{"formula": "Co", "sg": "P4132", "xc": "r2SCAN", "Co 3d partial density of states at the Fermi level per eV per Co atom": 0.63}
{"formula": "H2HgNCl", "sg": "Pmma", "case": "uniaxial strain ε = -0.5% along [010]", "xc": "G0W0+BSE", "electron–hole binding energy of the lowest direct excitonic state [eV]": 0.572, "real part of the complex refractive index at 589 nm with excitonic effects": 1.928}
{"formula": "MgSiAsP", "sg": "Cc", "case": "O on P's site", "xc": "r²SCAN with HSE06 band edges", "(+/0) CTL above the VBM [eV]": 1.04, "(+/0) CTL below the CBM [eV]": 0.82, "(0/-) CTL above the VBM [eV]": 1.38, "(0/-) CTL below the CBM [eV]": 0.49}
{"formula": "Y2SnTe4(100) surface", "sg": "C2/m", "case": "top layer half a layer of Sn, then Te", "xc": "r²SCAN+rVV10", "outward shift δz of outer Sn atoms with respect to mid-slab [Å]": -0.37}
{"formula": "lithium perrhenate (LiReO4)", "sg": "I41cd", "xc": "PBE0", "remark": "without LO-TO splitting", "top zone-centre optical mode [cm-1]": 1055}
{"formula": "Sn2OF2", "sg": "C2/m", "xc": "r²SCAN+rVV10", "electron effective mass for density of states calculations [m_e]": 0.90, "effective density of states in the conduction band at room temperature [cm⁻³]": 2.1e+19, "ΔE to next CB [eV]": 0.88, "valence-band hole effective mass [m_e]": 1.1, "valence-band density-of-states effective mass [m_e]": 3.6, "effective density of states in the valence band at room temperature [cm⁻³]": 1.7e+20}
{"formula": "Ni4BP", "sg": "C2/c", "xc": "r2SCAN", "interband part of Im ε(ω) at a photon energy of 0.5 eV": 62, "interband part of Im ε(ω) at a photon energy of 0.75 eV": 35, "interband part of Im ε(ω) at a photon energy of 1 eV": 25, "interband part of Im ε(ω) at a photon energy of 1.25 eV": 25, "interband part of Im ε(ω) at a photon energy of 1.5 eV": 22, "interband part of Im ε(ω) at a photon energy of 2 eV": 18}
{"formula": "Ag3NiCl6", "sg": "R-3", "xc": "r²SCAN+U", "Bader partial charge averaged over Ag sites [e]": 0.73, "Bader partial charge averaged over Ni sites [e]": 1.18, "Bader partial charge averaged over Cl sites [e]": -0.56}
{"formula": "a-Al2O3-SiO2-SrO (41.8 mol% Al2O3 and 11.3 mol% SrO, balance SiO2)", "xc": "r²SCAN+rVV10", "remark": "a learned potential made the glass", "material density [g cm⁻³]": 3.00}
{"formula": "cubic perovskite CaVO3", "xc": "r2SCAN", "average volume per atom [A^3/atom]": 10.8}
{"formula": "IrAl3", "sg": "P42/mnm", "xc": "r2SCAN", "electronic DOS at the Fermi energy [per eV per atom]": 0.059}
{"formula": "O3-NaTiO2", "xc": "r2SCAN", "average volume per atom [A^3/atom]": 10.6}